compound  space group  method  result
Ir2ZrGe  Cmcm  DFT (r2SCAN)  interband imaginary permittivity ε″ at 3 eV 17; interband imaginary permittivity ε″ at 5 eV 10
Ca3Pt8Bi  R3m  DFT (r2SCAN)  interband imaginary permittivity ε″ at 0.5 eV 86; interband imaginary permittivity ε″ at 0.75 eV 66; interband imaginary permittivity ε″ at 1 eV 38; interband imaginary permittivity ε″ at 1.25 eV 27; interband imaginary permittivity ε″ at 1.5 eV 23; interband imaginary permittivity ε″ at 2 eV 21
SrTiNiP2  I-4m2  DFT (r2SCAN)  interband imaginary permittivity ε″ at 0.5 eV 16; interband imaginary permittivity ε″ at 0.75 eV 13; interband imaginary permittivity ε″ at 1 eV 11; interband imaginary permittivity ε″ at 1.25 eV 13; interband imaginary permittivity ε″ at 1.5 eV 16; interband imaginary permittivity ε″ at 2 eV 11
MgCu2Ga  P63/mmc  DFT (r2SCAN)  interband imaginary permittivity ε″ at 3 eV 10; interband imaginary permittivity ε″ at 5 eV 5.1
Mg6Pd10Cu  P-31m  DFT (r2SCAN)  interband imaginary permittivity ε″ at 3 eV 9.6; interband imaginary permittivity ε″ at 5 eV 4.1
Y6Ir2AuTe3  C2/m  r2SCAN+rVV10  interband imaginary permittivity ε″ at 3 eV 12; interband imaginary permittivity ε″ at 5 eV 10
UZrRh6  P4/mmm  DFT (r2SCAN)  interband imaginary permittivity ε″ at 0.5 eV 43; interband imaginary permittivity ε″ at 0.75 eV 42; interband imaginary permittivity ε″ at 1 eV 46; interband imaginary permittivity ε″ at 1.25 eV 44; interband imaginary permittivity ε″ at 1.5 eV 35; interband imaginary permittivity ε″ at 2 eV 20
CuSbTe3  P21/m  r2SCAN+rVV10  interband imaginary permittivity ε″ at 0.5 eV 39; interband imaginary permittivity ε″ at 0.75 eV 28; interband imaginary permittivity ε″ at 1 eV 26; interband imaginary permittivity ε″ at 1.25 eV 20; interband imaginary permittivity ε″ at 1.5 eV 19; interband imaginary permittivity ε″ at 2 eV 21
Co3ZnAl4  P4/mmm  DFT (r2SCAN)  interband imaginary permittivity ε″ at 3 eV 13; interband imaginary permittivity ε″ at 5 eV 12
La6RhP2S3  C2/m  r2SCAN+rVV10  interband imaginary permittivity ε″ at 3 eV 8.1; interband imaginary permittivity ε″ at 5 eV 7.6
Y2VRu3  Cmmm  DFT (r2SCAN)  interband imaginary permittivity ε″ at 0.5 eV 39; interband imaginary permittivity ε″ at 0.75 eV 35; interband imaginary permittivity ε″ at 1 eV 32; interband imaginary permittivity ε″ at 1.25 eV 34; interband imaginary permittivity ε″ at 1.5 eV 38; interband imaginary permittivity ε″ at 2 eV 30
MgTiZn2  Fm-3m  DFT (r2SCAN)  interband imaginary permittivity ε″ at 3 eV 10; interband imaginary permittivity ε″ at 5 eV 15
Ca5Ag2Au  I4/mcm  DFT (r2SCAN)  interband imaginary permittivity ε″ at 0.5 eV 73; interband imaginary permittivity ε″ at 0.75 eV 51; interband imaginary permittivity ε″ at 1 eV 37; interband imaginary permittivity ε″ at 1.25 eV 22; interband imaginary permittivity ε″ at 1.5 eV 14; interband imaginary permittivity ε″ at 2 eV 7.3
VMnNi2  P4/mmm  DFT (r2SCAN)  interband imaginary permittivity ε″ at 0.5 eV 26; interband imaginary permittivity ε″ at 0.75 eV 22; interband imaginary permittivity ε″ at 1 eV 28; interband imaginary permittivity ε″ at 1.25 eV 33; interband imaginary permittivity ε″ at 1.5 eV 42; interband imaginary permittivity ε″ at 2 eV 42
TaNb4Zn  P4/mmm  DFT (r2SCAN)  interband imaginary permittivity ε″ at 3 eV 18; interband imaginary permittivity ε″ at 5 eV 15
Mg2Ni3Ge  P63/mmc  DFT (r2SCAN)  interband imaginary permittivity ε″ at 3 eV 11; interband imaginary permittivity ε″ at 5 eV 7.1
TaNb2Zn  P4/mmm  DFT (r2SCAN)  interband imaginary permittivity ε″ at 3 eV 19; interband imaginary permittivity ε″ at 5 eV 12
Zr3Mn2In3  P-62m  DFT (r2SCAN)  interband imaginary permittivity ε″ at 0.5 eV 46; interband imaginary permittivity ε″ at 0.75 eV 45; interband imaginary permittivity ε″ at 1 eV 39; interband imaginary permittivity ε″ at 1.25 eV 28; interband imaginary permittivity ε″ at 1.5 eV 30; interband imaginary permittivity ε″ at 2 eV 17
Ta2Ni3Zn  P63/mmc  DFT (r2SCAN)  interband imaginary permittivity ε″ at 3 eV 14; interband imaginary permittivity ε″ at 5 eV 8.0
CeCr2B6  Immm  DFT (r2SCAN)  interband imaginary permittivity ε″ at 0.5 eV 71; interband imaginary permittivity ε″ at 0.75 eV 69; interband imaginary permittivity ε″ at 1 eV 46; interband imaginary permittivity ε″ at 1.25 eV 33; interband imaginary permittivity ε″ at 1.5 eV 28; interband imaginary permittivity ε″ at 2 eV 19
Sc6ZnP2Se3  C2/m  DFT (r2SCAN)  interband imaginary permittivity ε″ at 3 eV 8.2; interband imaginary permittivity ε″ at 5 eV 8.1
PrRh6Ge4  P-6m2  DFT (r2SCAN)  interband imaginary permittivity ε″ at 3 eV 15; interband imaginary permittivity ε″ at 5 eV 9.5
Zn2Ga8Al  C2/m  DFT (r2SCAN)  interband imaginary permittivity ε″ at 0.5 eV 141; interband imaginary permittivity ε″ at 0.75 eV 84; interband imaginary permittivity ε″ at 1 eV 70; interband imaginary permittivity ε″ at 1.25 eV 58; interband imaginary permittivity ε″ at 1.5 eV 49; interband imaginary permittivity ε″ at 2 eV 36
Cs4AgAu3  Pmm2  DFT (r2SCAN)  interband imaginary permittivity ε″ at 0.5 eV 3.2; interband imaginary permittivity ε″ at 0.75 eV 5.8; interband imaginary permittivity ε″ at 1 eV 6.3; interband imaginary permittivity ε″ at 1.25 eV 5.8; interband imaginary permittivity ε″ at 1.5 eV 6.7; interband imaginary permittivity ε″ at 2 eV 7.4